Simulation summary

With PBEsol+DMFT, we obtain for IrNi7 [#225] (+1.5% strain applied along the [001] axis) a highest long-lived on-site d-electron moment in the paramagnetic (PM) phase of 0.465 μB, a max. d-shell μ_inst of 1.050 μB and a quasiparticle mass enhancement 1/Z of 1.972.
Calculations on CsUO3Cl [#11] with r2SCAN yield a vibrational Helmholtz free energy at 50 K of 46 meV atom⁻¹, a vibrational Helmholtz free energy at 100 K of 41 meV atom⁻¹, a vibrational Helmholtz free energy at 200 K of 21 meV atom⁻¹, a vibrational Helmholtz free energy at 298 K of -9 meV atom⁻¹, a vibrational Helmholtz free energy at 600 K of -138 meV atom⁻¹ and a vibrational Helmholtz free energy at 1000 K of -367 meV atom⁻¹.
With r2SCAN, we obtain for SrPd4Sn6 [#121] a size of the Pd NMR quadrupolar coupling CQ of 27.1 MHz and a highest Pd NQR frequency of 8.04 MHz.
Calculations on SrCaCrF7 [Pnma] with r2SCAN+U and HSE06 yield an optical permittivity ε_opt of 2.17, an ionic permittivity of 4.39, a refractive index (RI) of 1.47, a linear birefringence of 0.031, a below-gap reflectance of 0.036 and an electronic polarizability volume of 9.53 Å³ per formula unit.
Calculations on electrons in Na5Hf2F13 [C2/m] with r2SCAN + spin-orbit coupling yield a thermoelectric power (TEP) at 900 K with doping of 1e+18 per cubic centimetre of -702 μV K⁻¹, a thermoelectric power (TEP) at 900 K with doping of 1e+19 per cubic centimetre of -505 μV K⁻¹, a thermoelectric power (TEP) at 900 K with doping of 1e+20 per cubic centimetre of -315 μV K⁻¹ and a thermoelectric power (TEP) at 900 K with doping of 1e+21 per cubic centimetre of -159 μV K⁻¹.
With r2SCAN+rVV10, we obtain for CaMg2As2(10-11) with a Mo(110) overlayer (remark: this method failed a lab check: work of separation) a separation work of 1.72 J/m^2.
Calculations on Nb2FeMn [#225] with LDA yield an electronic DOS in a window of about ±0.2 eV centered on the Fermi energy of 0.908 states/eV per atom, a ⟨vF⟩ of 3.114 10⁵ m/s, a spin polarization ratio near the Fermi energy of 45.78 % and a largest local magnetic moment (spin contribution) of 0.698 μB.
With r2SCAN, we obtain for SrYbSi4N7 [#186] an electron density-of-states effective mass of 5.5 m_0, an effective density of states in the conduction band at 300 K of 3.3e+20 cm^-3, a gap to the next-higher conduction band in the same spin channel of 0.00 eV, a spin splitting between the conduction band edges of 3.07 eV, a hole effective mass of 2.0 m_0 and a mh* (DOS) of 4.1 m_0.
Calculations on UBr2F [#160] with r2SCAN+rVV10 yield a F-site Vzz of -4.82 ×10²¹ V/m² and an EFG asymmetry parameter η at the F site of 0.01.
With r2SCAN, we obtain for the 193Ir Mössbauer spectrum of Fe3Ni2Ir4 [C2/m] an average isomer shift relative to Ir metal of 0.61 mm/s.
Calculations on CrRh5As [P4/mmm] with r2SCAN yield a size of the As NMR quadrupolar coupling CQ of 24.9 MHz and a highest As NQR frequency of 12.4 MHz.
With r2SCAN, we obtain for Ce2Ni21B6 [#225] a Ce-site Vzz of 0.00 ×10²¹ V/m², a B-site Vzz of 0.26 ×10²¹ V/m², an EFG asymmetry parameter η at the B site of 0.00, a size of the B NMR quadrupolar coupling CQ of 0.257 MHz and a highest B NQR frequency of 0.128 MHz.
With r2SCAN, we obtain for Ba4Au3Sn [Pmm2] a Sn-site Vzz of -15.4 ×10²¹ V/m² and an EFG asymmetry parameter η at the Sn site of 0.07.
With r2SCAN+rVV10, we obtain for CsPbIBr2 [#127] a size of the Br NMR quadrupolar coupling CQ of 139 MHz and a highest Br NQR frequency of 69.6 MHz.
Calculations on Fe54Co20B9P17 glass (at.%) with r2SCAN (remark: a learned potential made the glass) yield a harmonic cV at 100 K of 0.246 kJ/(kg K), a harmonic cV at 150 K of 0.343 kJ/(kg K), a harmonic cV at 200 K of 0.400 kJ/(kg K), a harmonic cV at 250 K of 0.434 kJ/(kg K), a harmonic cV at 300 K of 0.456 kJ/(kg K) and a harmonic cV at 400 K of 0.480 kJ/(kg K).
Calculations on Pnma CaTiO3(100) on Pnma GdAlO3(001) with r2SCAN+rVV10 yield a separation work of 3.22 J/m^2, a shortest interfacial contact distance of 1.89 angstrom and an interface dipole barrier of -0.299 eV.